At the r²SCAN level, As$_3$Os$_2$P (#6) shows an average net Bader charge per Os atom of 0.01 e, an average net Bader charge per As atom of 0.02 e and an average net Bader charge per P atom of -0.10 e.